Formula  Space group  System  Functional  Remark  E_surf [J m-2]
(100) chalcopyrite As2CdSn surface  I-42d  -  r2SCAN+rVV10  -  0.7
(001) one-dimensional long-period superstructure Cu3Pd surface  P4/mmm  -  r²SCAN  -  1.8
Rb2TiBr4I2  C2/m  (010) surface, 15.0 Å film  GGA-PBEsol  -  0.1
(100) GaPdRuZr surface  I-4m2  8.4 Å film  HSEsol  doubtful: it includes the strain energy of another functional's geometry  2.2
(100) Cs3F6N3O9Sb2 surface  C2/c  outermost layer O, subsurface O and CsNF  r²SCAN  -  0.1
(100) spinel MgSe4Y2 surface  -  -  r2SCAN+rVV10  may be polar  0.8
(01-18) C3Cr4Nb surface  R-3m  -  r²SCAN  -  1.7
(100) Ca2O8Zr3 surface  C2/m  5.2 Å film  SG4  doubtful: it includes the strain energy of another functional's geometry  0.7
(010) AsBePSi surface  Cc  outermost layer BeP, subsurface SiAs  r²SCAN  -  1.1
(10-14) ordered Hg0.5Cd0.5Te surface  R3m  -  r2SCAN+rVV10  -  0.3
(010) Ba5Mg2 surface  Ibam  outermost layer Ba, subsurface Mg  r²SCAN  -  0.4
(001) Ge2O6V surface  C2/c  7.8 Å film  CHGNet 0.3.0 (machine-learned potential)  -  0.8
(110) NdNiSb surface  F-43m  no spin  r²SCAN  -  1.2
(210) BiPb3Pt surface  P42/mnm  outermost layer Pb, subsurface Pb and 2 Pb  r2SCAN+rVV10  -  0.6
(120) Ge2Os5Ti3 surface  I4/m  -  r²SCAN  -  2.7
(920) AlGaSb4Te5Zn6 surface  P21  -  r2SCAN+rVV10  may be polar  0.6
Mo3Al2C  P4132  (001) surface, 6.8 Å film  HSE  doubtful: it includes the strain energy of another functional's geometry  2.6
(010) Ba2CaO6U surface  P21/c  9.1 Å film  r²SCAN  -  1.2
SrPbO2  P21/m  (001) surface  r²SCAN  -  0.1
(100) Cu2Si2Yb surface  I4/mmm  3.9 Å film  r²SCAN  doubtful  1.5
(01-11) CrCu2GaO4 surface  P-3m1  outermost layer half a layer of O, subsurface half a layer of CuO, half a layer of Ga, half a layer of CuO, half a layer of O and Cr  r2SCAN+U  -  1.4
(10-11) RuTc surface  P-6m2  -  r²SCAN  -  3.2
Pd8Si2S  C2/m  (110) surface, 7.6 Å film  TM  doubtful: it includes the strain energy of another functional's geometry  1.6
(100) ordered BaSe0.8Te0.2 surface  Immm  9.4 Å film  BEEF-vdW  doubtful: it includes the strain energy of another functional's geometry  0.6